Q: What does r²SCAN+rVV10 give for glassy Sn/Hf-doped ZnO (12 cation % Sn and 8 cation % Hf) (remark: a learned potential made the glass)?
A: The harmonic heat capacity (100 K) is 0.204 J/(g K), the harmonic heat capacity (150 K) is 0.290 J/(g K), the harmonic heat capacity (200 K) is 0.355 J/(g K), the harmonic heat capacity (250 K) is 0.402 J/(g K), the harmonic heat capacity (300 K) is 0.436 J/(g K) and the harmonic heat capacity (400 K) is 0.477 J/(g K).

Task: estimate the r²SCAN+rVV10 result for glassy (Hf₀.₈₃Ti₀.₀₉Zr₀.₀₈)O₂ (remark: a learned potential made the glass).
Answer: harmonic heat capacity (100 K) 0.123 J/(g K), harmonic heat capacity (150 K) 0.184 J/(g K), harmonic heat capacity (200 K) 0.232 J/(g K), harmonic heat capacity (250 K) 0.268 J/(g K), harmonic heat capacity (300 K) 0.295 J/(g K) and harmonic heat capacity (400 K) 0.328 J/(g K)

Task: estimate the r²SCAN+rVV10 result for amorphous As11Se89 (remark: a learned potential made the glass).
Answer: harmonic heat capacity (500 K) 0.312 J/(g K) and harmonic heat capacity (600 K) 0.314 J/(g K)

Task: estimate the r²SCAN+rVV10 result for glassy Al₂₇.₉Sc₁₀.₂Si₆.₂O₂₇.₈N₂₇.₈ (remark: a learned potential made the glass).
Answer: harmonic heat capacity (500 K) 0.934 J/(g K) and harmonic heat capacity (600 K) 0.984 J/(g K)

Task: estimate the r²SCAN+rVV10 result for glassy Si-B-Zr-O (cation ratio Si:B:Zr = 52:25:23) (remark: a learned potential made the glass).
Answer: harmonic heat capacity (500 K) 0.828 J/(g K) and harmonic heat capacity (600 K) 0.881 J/(g K)

Task: estimate the r²SCAN result for melt-quenched amorphous Cu₃Y (remark: a learned potential made the glass).
Answer: harmonic heat capacity (100 K) 0.254 J/(g K), harmonic heat capacity (150 K) 0.303 J/(g K), harmonic heat capacity (200 K) 0.325 J/(g K), harmonic heat capacity (250 K) 0.336 J/(g K), harmonic heat capacity (300 K) 0.342 J/(g K) and harmonic heat capacity (400 K) 0.348 J/(g K)

Q: What does r²SCAN+rVV10 give for amorphous Ta55Al45 oxide (remark: a learned potential made the glass)?
A: The harmonic heat capacity (100 K) is 0.141 J/(g K), the harmonic heat capacity (150 K) is 0.218 J/(g K), the harmonic heat capacity (200 K) is 0.281 J/(g K), the harmonic heat capacity (250 K) is 0.330 J/(g K), the harmonic heat capacity (300 K) is 0.369 J/(g K) and the harmonic heat capacity (400 K) is 0.420 J/(g K).

Task: estimate the r²SCAN+rVV10 result for glassy germanium-tellurium-sulfur (21 at.% Ge, 18 at.% Te and 61 at.% S) (remark: a learned potential made the glass).
Answer: harmonic heat capacity (100 K) 0.242 J/(g K), harmonic heat capacity (150 K) 0.307 J/(g K), harmonic heat capacity (200 K) 0.347 J/(g K), harmonic heat capacity (250 K) 0.372 J/(g K), harmonic heat capacity (300 K) 0.388 J/(g K) and harmonic heat capacity (400 K) 0.406 J/(g K)

Task: estimate the r²SCAN+rVV10 result for glassy Al₂₅.₆Si₁₃.₈O₄₉.₇N₁₀.₉ (remark: a learned potential made the glass).
Answer: harmonic heat capacity (500 K) 0.997 J/(g K) and harmonic heat capacity (600 K) 1.06 J/(g K)

Task: estimate the r²SCAN+rVV10 result for glassy Hf-Al-Mg-O (cation ratio Hf:Al:Mg = 66:23:11) (remark: a learned potential made the glass).
Answer: harmonic heat capacity (100 K) 0.126 J/(g K), harmonic heat capacity (150 K) 0.195 J/(g K), harmonic heat capacity (200 K) 0.251 J/(g K), harmonic heat capacity (250 K) 0.295 J/(g K), harmonic heat capacity (300 K) 0.327 J/(g K) and harmonic heat capacity (400 K) 0.369 J/(g K)

Task: estimate the r²SCAN+rVV10 result for amorphous Sn73W19In8 oxide (remark: a learned potential made the glass).
Answer: harmonic heat capacity (100 K) 0.154 J/(g K), harmonic heat capacity (150 K) 0.226 J/(g K), harmonic heat capacity (200 K) 0.282 J/(g K), harmonic heat capacity (250 K) 0.323 J/(g K), harmonic heat capacity (300 K) 0.355 J/(g K) and harmonic heat capacity (400 K) 0.396 J/(g K)

Task: estimate the r²SCAN+rVV10 result for glassy Ta-Al-Ba-O (cation ratio Ta:Al:Ba = 71:18:11) (remark: a learned potential made the glass).
Answer: harmonic heat capacity (100 K) 0.136 J/(g K), harmonic heat capacity (150 K) 0.198 J/(g K), harmonic heat capacity (200 K) 0.247 J/(g K), harmonic heat capacity (250 K) 0.285 J/(g K), harmonic heat capacity (300 K) 0.314 J/(g K) and harmonic heat capacity (400 K) 0.353 J/(g K)

Task: estimate the r²SCAN+rVV10 result for glassy Zr-Si-Y-O (cation ratio Zr:Si:Y = 47:29:24) (remark: a learned potential made the glass).
Answer: harmonic heat capacity (500 K) 0.608 J/(g K) and harmonic heat capacity (600 K) 0.633 J/(g K)

Task: estimate the r²SCAN+rVV10 result for glassy Si-Ca-B-Al-O (cation ratio Si:Ca:B:Al = 51:22:14:13) (remark: a learned potential made the glass).
Answer: harmonic heat capacity (100 K) 0.288 J/(g K), harmonic heat capacity (150 K) 0.440 J/(g K), harmonic heat capacity (200 K) 0.564 J/(g K), harmonic heat capacity (250 K) 0.667 J/(g K), harmonic heat capacity (300 K) 0.752 J/(g K) and harmonic heat capacity (400 K) 0.880 J/(g K)

Task: estimate the r²SCAN+rVV10 result for glassy silicon-nitrogen-oxygen-hydrogen (62 at.% Si, 7 at.% N, 7 at.% O and 24 at.% H, 2.322 g/cm3) (remark: a learned potential made the glass).
Answer: harmonic heat capacity (500 K) 0.998 J/(g K) and harmonic heat capacity (600 K) 1.05 J/(g K)

Q: What does r²SCAN+rVV10 give for glassy arsenic-tellurium-selenium-sulfur (15 at.% As, 33 at.% Te, 26 at.% Se and 26 at.% S) (remark: a learned potential made the glass)?
A: The harmonic heat capacity (100 K) is 0.215 J/(g K), the harmonic heat capacity (150 K) is 0.251 J/(g K), the harmonic heat capacity (200 K) is 0.270 J/(g K), the harmonic heat capacity (250 K) is 0.280 J/(g K), the harmonic heat capacity (300 K) is 0.287 J/(g K) and the harmonic heat capacity (400 K) is 0.294 J/(g K).

Q: What does r²SCAN+rVV10 give for glassy Hf₂₁.₈Mg₁₁.₃Al₁₀.₅O₂₈.₂N₂₈.₂ (remark: a learned potential made the glass)?
A: The harmonic heat capacity (500 K) is 0.413 J/(g K) and the harmonic heat capacity (600 K) is 0.429 J/(g K).

Task: estimate the r²SCAN result for melt-quenched amorphous iron-chromium-phosphorus (70 at.% Fe, 9 at.% Cr and 21 at.% P) (remark: a learned potential made the glass).
Answer: harmonic heat capacity (500 K) 0.477 J/(g K) and harmonic heat capacity (600 K) 0.482 J/(g K)

Q: What does r²SCAN+rVV10 give for glassy Si₃₆.₃B₂.₅Ca₂.₅O₁₈.₈N₄₀ (remark: a learned potential made the glass)?
A: The harmonic heat capacity (500 K) is 0.961 J/(g K) and the harmonic heat capacity (600 K) is 1.03 J/(g K).

Task: estimate the r²SCAN+rVV10 result for amorphous La90Zr10 oxynitride with 39% N (remark: a learned potential made the glass).
Answer: harmonic heat capacity (500 K) 0.350 J/(g K) and harmonic heat capacity (600 K) 0.357 J/(g K)

Task: estimate the r²SCAN+rVV10 result for amorphous C78H22 at 2.332 g/cm³ (remark: a learned potential made the glass).
Answer: harmonic heat capacity (100 K) 0.123 J/(g K), harmonic heat capacity (150 K) 0.269 J/(g K), harmonic heat capacity (200 K) 0.440 J/(g K), harmonic heat capacity (250 K) 0.621 J/(g K), harmonic heat capacity (300 K) 0.802 J/(g K) and harmonic heat capacity (400 K) 1.13 J/(g K)

Task: estimate the r²SCAN+rVV10 result for amorphous Si75Ca25 oxide (remark: a learned potential made the glass).
Answer: harmonic heat capacity (500 K) 0.936 J/(g K) and harmonic heat capacity (600 K) 0.992 J/(g K)

Q: What does r²SCAN+rVV10 give for glassy Hf-Zr-Y-Si-O (cation ratio Hf:Zr:Y:Si = 54:27:10:9) (remark: a learned potential made the glass)?
A: The harmonic heat capacity (500 K) is 0.399 J/(g K) and the harmonic heat capacity (600 K) is 0.413 J/(g K).

Task: estimate the r²SCAN+rVV10 result for amorphous Hf90Zr10 oxide (remark: a learned potential made the glass).
Answer: harmonic heat capacity (500 K) 0.331 J/(g K) and harmonic heat capacity (600 K) 0.342 J/(g K)

Q: What does r²SCAN+rVV10 give for glassy Y-doped Ta₂O₅ (23 cation % Y) (remark: a learned potential made the glass)?
A: The harmonic heat capacity (500 K) is 0.368 J/(g K) and the harmonic heat capacity (600 K) is 0.381 J/(g K).

Task: estimate the r²SCAN result for melt-quenched amorphous cobalt-tungsten-boron (62 at.% Co, 5 at.% W and 33 at.% B) (remark: a learned potential made the glass).
Answer: harmonic heat capacity (500 K) 0.466 J/(g K) and harmonic heat capacity (600 K) 0.478 J/(g K)

Task: estimate the r²SCAN+rVV10 result for glassy Sc-doped HfO₂ (18 cation % Sc) (remark: a learned potential made the glass).
Answer: harmonic heat capacity (100 K) 0.123 J/(g K), harmonic heat capacity (150 K) 0.185 J/(g K), harmonic heat capacity (200 K) 0.234 J/(g K), harmonic heat capacity (250 K) 0.270 J/(g K), harmonic heat capacity (300 K) 0.297 J/(g K) and harmonic heat capacity (400 K) 0.331 J/(g K)

Q: What does r²SCAN+rVV10 give for amorphous Sn65Zn25Ga10 oxide (remark: a learned potential made the glass)?
A: The harmonic heat capacity (500 K) is 0.472 J/(g K) and the harmonic heat capacity (600 K) is 0.487 J/(g K).

Q: What does r²SCAN+rVV10 give for glassy IGZO (In:Ga:Zn = 63:27:10) (remark: a learned potential made the glass)?
A: The harmonic heat capacity (500 K) is 0.458 J/(g K) and the harmonic heat capacity (600 K) is 0.471 J/(g K).

Task: estimate the r²SCAN+rVV10 result for amorphous Ge44As26Se20Te10 (remark: a learned potential made the glass).
Answer: harmonic heat capacity (100 K) 0.214 J/(g K), harmonic heat capacity (150 K) 0.258 J/(g K), harmonic heat capacity (200 K) 0.279 J/(g K), harmonic heat capacity (250 K) 0.290 J/(g K), harmonic heat capacity (300 K) 0.296 J/(g K) and harmonic heat capacity (400 K) 0.303 J/(g K)

Q: What does r²SCAN+rVV10 give for glassy Si₂₉.₈Al₁₁O₂₄.₈N₃₄.₃ (remark: a learned potential made the glass)?
A: The harmonic heat capacity (500 K) is 0.972 J/(g K) and the harmonic heat capacity (600 K) is 1.04 J/(g K).

Q: What does r²SCAN+rVV10 give for glassy Si-Al-Ge-O (cation ratio Si:Al:Ge = 73:17:10) (remark: a learned potential made the glass; the cells have voids)?
A: The harmonic heat capacity (100 K) is 0.257 J/(g K), the harmonic heat capacity (150 K) is 0.401 J/(g K), the harmonic heat capacity (200 K) is 0.521 J/(g K), the harmonic heat capacity (250 K) is 0.621 J/(g K), the harmonic heat capacity (300 K) is 0.705 J/(g K) and the harmonic heat capacity (400 K) is 0.832 J/(g K).